Simulation summary

monoclinic NbCo (P2/m) | HSE06 hybrid DFT | cell volume (Z = 3) 82.34 Å³
monoclinic C2H6Zn (P21/c) | rVV10 | cell volume (Z = 4) 345.2 Å³